Computed values

Compound, Space group, Theory, Result
BiZrS2, "R-3m, #166", r²SCAN, interband contribution to ε2 at 0.5 eV 23; interband contribution to ε2 at 0.75 eV 26; interband contribution to ε2 at 1 eV 13; interband contribution to ε2 at 1.25 eV 9.6; interband contribution to ε2 at 1.5 eV 6.2; interband contribution to ε2 at 2 eV 5.4
Ca2MgCu2, "C2/c, #15", r²SCAN, interband contribution to ε2 at 3 eV 3.7; interband contribution to ε2 at 5 eV 2.3
Mo2Te3Se, Pm, r2SCAN+rVV10, interband contribution to ε2 at 0.5 eV 12; interband contribution to ε2 at 0.75 eV 14; interband contribution to ε2 at 1 eV 9.7; interband contribution to ε2 at 1.25 eV 8.7; interband contribution to ε2 at 1.5 eV 8.6; interband contribution to ε2 at 2 eV 9.2
Cu2PdSe4, "Imma, #74", r²SCAN, interband contribution to ε2 at 0.5 eV 57; interband contribution to ε2 at 0.75 eV 40; interband contribution to ε2 at 1 eV 26; interband contribution to ε2 at 1.25 eV 26; interband contribution to ε2 at 1.5 eV 23; interband contribution to ε2 at 2 eV 16
TiNbMo2, "P4/mmm, #123", r²SCAN, interband contribution to ε2 at 0.5 eV 76; interband contribution to ε2 at 0.75 eV 44; interband contribution to ε2 at 1 eV 30; interband contribution to ε2 at 1.25 eV 26; interband contribution to ε2 at 1.5 eV 20; interband contribution to ε2 at 2 eV 20
CaRh4Ge6, "I-42m, #121", r²SCAN, interband contribution to ε2 at 0.5 eV 29; interband contribution to ε2 at 0.75 eV 17; interband contribution to ε2 at 1 eV 15; interband contribution to ε2 at 1.25 eV 12; interband contribution to ε2 at 1.5 eV 9.8; interband contribution to ε2 at 2 eV 19
Ta3W5, P4/mmm, r²SCAN, interband contribution to ε2 at 0.5 eV 56; interband contribution to ε2 at 0.75 eV 39; interband contribution to ε2 at 1 eV 25; interband contribution to ε2 at 1.25 eV 26; interband contribution to ε2 at 1.5 eV 27; interband contribution to ε2 at 2 eV 23
CaAu4ZnGa2, "R-3m, #166", r²SCAN, interband contribution to ε2 at 0.5 eV 65; interband contribution to ε2 at 0.75 eV 60; interband contribution to ε2 at 1 eV 40; interband contribution to ε2 at 1.25 eV 31; interband contribution to ε2 at 1.5 eV 22; interband contribution to ε2 at 2 eV 17
SrCa5Cd4, P4/mmm, r²SCAN, interband contribution to ε2 at 3 eV 4.8; interband contribution to ε2 at 5 eV 2.3
Ca2Ir2Sn, C2/c, r²SCAN, interband contribution to ε2 at 0.5 eV 30; interband contribution to ε2 at 0.75 eV 26; interband contribution to ε2 at 1 eV 26; interband contribution to ε2 at 1.25 eV 20; interband contribution to ε2 at 1.5 eV 17; interband contribution to ε2 at 2 eV 14
Hf3Pd12Ga, "P4/mmm, #123", r²SCAN, interband contribution to ε2 at 3 eV 22; interband contribution to ε2 at 5 eV 8.1
MgAu2Al2, "Pmmn, #59", r²SCAN, interband contribution to ε2 at 3 eV 14; interband contribution to ε2 at 5 eV 4.1
Ca3Zn4Ga2, C2/m, r²SCAN, interband contribution to ε2 at 3 eV 5.5; interband contribution to ε2 at 5 eV 5.3
Sc6Ru5Pd, "Immm, #71", r²SCAN, interband contribution to ε2 at 3 eV 13; interband contribution to ε2 at 5 eV 13
Y2NbIr3, "P6_3/mmc, #194", r²SCAN, interband contribution to ε2 at 3 eV 18; interband contribution to ε2 at 5 eV 9.8
Ba6In2O, Fm-3m, r²SCAN, interband contribution to ε2 at 3 eV 7.2; interband contribution to ε2 at 5 eV 3.9
YRhInGa4, "P4/mmm, #123", r²SCAN, interband contribution to ε2 at 3 eV 20; interband contribution to ε2 at 5 eV 8.3
Cu3TiTe2S2, "Cmm2, #35", r²SCAN, interband contribution to ε2 at 3 eV 8.0; interband contribution to ε2 at 5 eV 4.6
NbNi2Ir, Pmmn, r²SCAN, interband contribution to ε2 at 3 eV 27; interband contribution to ε2 at 5 eV 9.3
CeZnGeO, "P4/nmm, #129", r²SCAN, interband contribution to ε2 at 0.5 eV 41; interband contribution to ε2 at 0.75 eV 59; interband contribution to ε2 at 1 eV 32; interband contribution to ε2 at 1.25 eV 25; interband contribution to ε2 at 1.5 eV 22; interband contribution to ε2 at 2 eV 13
Mg4RuIrSi2, "P-6m2, #187", r²SCAN, interband contribution to ε2 at 0.5 eV 5.0; interband contribution to ε2 at 0.75 eV 12; interband contribution to ε2 at 1 eV 6.0; interband contribution to ε2 at 1.25 eV 10; interband contribution to ε2 at 1.5 eV 17; interband contribution to ε2 at 2 eV 11
CaY4Se5, "R-3m, #166", r²SCAN, interband contribution to ε2 at 3 eV 1.0; interband contribution to ε2 at 5 eV 6.6
SrLaAg4, "Immm, #71", r²SCAN, interband contribution to ε2 at 3 eV 5.8; interband contribution to ε2 at 5 eV 4.8
WNi, "P2_1/m, #11", r²SCAN, interband contribution to ε2 at 0.5 eV 75; interband contribution to ε2 at 0.75 eV 62; interband contribution to ε2 at 1 eV 45; interband contribution to ε2 at 1.25 eV 37; interband contribution to ε2 at 1.5 eV 29; interband contribution to ε2 at 2 eV 25